Calculated properties

1. RbPuBrCl3 (C2/m, monoclinic): r2SCAN+U energy above the convex hull 34 meV per atom, crystal density 4.47 g/cm3